Computed values

With DFT (r2SCAN), we obtain for As6Ge5O25 (R-3) a unit cell volume (hexagonal axes, 108 atoms) of 1523 Å³ and a volume per atom of 14.10 Å³.

With MS-PBEl, we obtain for CrTa5 (P-3m1) a unit cell volume (6 atoms) of 100.4 Å³.

With WC, we obtain for InSn (C2/m) a unit cell volume (4 atoms) of 106.0 Å³ and a volume per atom of 26.49 Å³.

Calculations on AgAuHf (I4mm) with DFT (LDA) yield a unit cell volume of 104.5 Å³, a number of atoms in the cell of 6 and a volume per atom of 17.42 Å³.

With BEEF-vdW, we obtain for GeLaNi4 (Cmmm) a unit cell volume (Z = 2) of 182.2 Å³ and a volume per atom of 15.18 Å³.

Calculations on Cu3AgZn4 (P4/mmm) with DFT (r2SCAN) yield a unit cell volume of 105.9 Å³, a number of atoms in the cell of 8 and a volume per atom of 13.24 Å³.

With DFT-PBE, we obtain for I2O6Ra (C2/c) a unit cell volume of 752.8 Å³ and a number of formula units Z of 4.

Calculations on Cu5Ni4 (I4/mmm) with hybrid DFT (HSE06) (remark: doubtful) yield a unit cell volume (Z = 2) of 212.6 Å³ and a volume per atom of 11.81 Å³.

With DFT (r2SCAN), we obtain for C3SiV6 (P2_1/m) a unit cell volume (Z = 2) of 216.2 Å³.

With DFT (r2SCAN), we obtain for AlIn2N4Y (Cmmm) a unit cell volume of 192.5 Å³ and a number of atoms in the cell of 16.

Calculations on AsBi2Nb2Ta (Imm2) with hybrid DFT (HSE06) yield a unit cell volume (24 atoms) of 499.1 Å³.

Calculations on Ni2SrZn3 (Cmcm) with DFT (r2SCAN) yield a unit cell volume (24 atoms) of 406.5 Å³.